First-principles data

Compound & Symmetry & Method & Result \\
\hline
monoclinic cesium dititanate (Cs2Ti2O5) & C2/m & r2SCAN meta-GGA & cell volume (18 atoms) 323.3 Å³; volume per atom 17.96 Å³ \\
tetragonal TiTaC2 & P4/mmm & DFT (PBEsol) & cell volume V (4 atoms) 41.93 Å³; volume per atom 10.48 Å³ \\
triclinic Cu2MnFeS4 & P1 & r2SCAN meta-GGA & conventional cell volume (Z = 2) 296.2 Å³ \\
cubic In3ScN4 & P-43m & SevenNet-l3i5 (machine-learned potential) & conventional cell volume 125.5 Å³; number of formula units Z 1; volume per atom 15.68 Å³ \\
cubic Ga4Sb3As & P-43m & MACE-MPA-0 (machine-learned potential) & unit cell volume 226.3 Å³; number of formula units Z 1 \\
orthorhombic Cs2Au3 & Immm & r2SCAN meta-GGA & cell volume V 317.4 Å³; number of formula units Z 2 \\
spinel Tm2CdS4 & - & DFT (PBE) & unit-cell volume 1397 Å³; number of formula units Z 8; volume per atom 24.94 Å³ \\
orthorhombic Sc4MnCu3 & Pmmm & r2SCAN meta-GGA & unit cell volume 141.2 Å³; number of formula units Z 1; volume per atom 17.65 Å³ \\
tetragonal Pb4S2SeTe & P4mm & PET-OMat-S (machine-learned potential) & volume of the unit cell 242.9 Å³; number of formula units Z 1 \\
monoclinic GaSbAl4N2P4 & Cm & PET-OMAD-S (machine-learned potential) & volume of the conventional unit cell (24 atoms) 424.9 Å³ \\
CuYCl4 & I-4 & HSE06 hybrid DFT & cell volume V (12 atoms) 376.2 Å³ \\
tetragonal CaScTiPt2 & I-4m2 & SevenNet-0 (machine-learned potential) & conventional cell volume (10 atoms) 216.7 Å³ \\